## Sr2Au3P2I (R-3m)
GGA-PBE results
volumetric mass density: 7.45 g/cc
energy relative to competing phases: 106 meV per atom
E_coh per atom: 3.35 eV atom⁻¹

## KHI2 (I4/mcm, tetragonal)
r²SCAN+rVV10 results
magnetization M: 0.0 Bohr magnetons per atom

## HfSiC2 (R3m, rhombohedral), ε_[0001] = +1%, uniaxial
GGA-PBEsol results
second-order elastic constant C11: 293.5 GPa
second-order elastic constant C12: 95.48 GPa
second-order elastic constant C13: 92.33 GPa
second-order elastic constant C33: 367.3 GPa
second-order elastic constant C44: -18.11 GPa

## Ga16Rh2Ti4H (I4mm, tetragonal), without spin polarization
r²SCAN results
volumetric mass density: 7.18 g/cc
E_coh per atom: 3.71 eV atom⁻¹
DOS(EF): 0.353 per eV per atom